r²SCAN+rVV10 predicts that cubic perovskite SnRbBr₃ in #221 has a magnetic moment of 0.00 μB per formula unit.